Simulation summary

Cmcm NiB(010) on C2/m AlNbO4(001) / r2SCAN+rVV10 (remark: this method failed a lab check: work of separation) / work of separation (WoS) 0.62 J m⁻²
cubic VIr$_3$(111)/monoclinic Nb$_2$O$_5$(100) junction / r2SCAN+rVV10 (remark: this method failed a lab check: work of separation) / work of separation (WoS) 2.12 J m⁻²
hexagonal C(0001)/cubic TbN(100) junction / r2SCAN+rVV10 (remark: this method failed a lab check: work of separation) / work of separation (WoS) 0.49 J m⁻²
hexagonal MoTe$_2$(0001)/monoclinic MnPS$_3$(001) junction / r2SCAN+rVV10 / work of separation (WoS) 0.299 J m⁻² / shortest nearest-neighbor distance across the interface 3.88 Å / interfacial dipole 0.103 eV
orthorhombic AlGaN$_2$(100) [wurtzite (11-20)]/orthorhombic Zn$_2$PN$_3$(100) junction / r2SCAN+rVV10 / work of separation (WoS) 4.14 J m⁻² / shortest nearest-neighbor distance across the interface 1.94 Å / interfacial dipole 0.730 eV
P41212 SiO2(101) on R-3c TeO3(0001) / r2SCAN+rVV10 / work of separation (WoS) 2.95 J m⁻² / shortest nearest-neighbor distance across the interface 1.67 Å / interfacial dipole 0.93 eV
cubic SiGe(110)/SiC(110) [F$\bar{4}$3m] junction / r2SCAN+rVV10 / work of separation (WoS) 3.01 J m⁻² / shortest nearest-neighbor distance across the interface 1.88 Å / interfacial dipole 0.19 eV
trigonal PdTe$_2$(0001)/hexagonal CaAgP(10$\bar{1}$0) junction / r2SCAN+rVV10 (remark: this method failed a lab check: work of separation) / work of separation (WoS) 1.35 J m⁻²